DFT results

Compound, Space group, Method, Result
CdHg3ZnTe5, R3m, PET-OMat-S (machine-learned potential), "unit cell volume (hexagonal axes, 30 atoms) 1060 Å³"
AgFe2CrOF8, Pnma, r²SCAN+U, unit cell volume 666.6 Å³; number of atoms in the cell 52
TiWAl2, P4/mmm, GGA-PBE, unit cell volume 63.32 Å³; number of atoms in the cell 4; volume per atom 15.83 Å³
Ni9Al3C, P4/mmm, GGA-PBE, unit cell volume (Z = 1) 143.5 Å³; volume per atom 11.04 Å³
In4SbN3, Pm-3m, GGA-PBEsol, unit cell volume 137.1 Å³; number of formula units Z 1
LaSbSe, I4/mmm, r²SCAN+rVV10, unit cell volume (12 atoms) 335.2 Å³; volume per atom 27.93 Å³
BaSr4, R-3m, GGA-PBEsol, unit cell volume (hexagonal axes) 799.3 Å³; number of formula units Z 3
Ge3TeSe2, P3m1, HSE06+D3, unit cell volume (6 atoms) 146.0 Å³
WSe3, P6/mmm, GGA-PBEsol, unit cell volume 380.8 Å³; number of atoms in the cell 12
InAlAsP, P3m1, PET-MAD-S 1.6 (machine-learned potential), unit cell volume 97.17 Å³; number of formula units Z 1
NaF, R3m, HSE, unit cell volume (hexagonal axes) 1124 Å³; number of formula units Z 45; volume per atom 12.49 Å³
Ta6IrGa3, Amm2, r²SCAN, unit cell volume (20 atoms) 334.4 Å³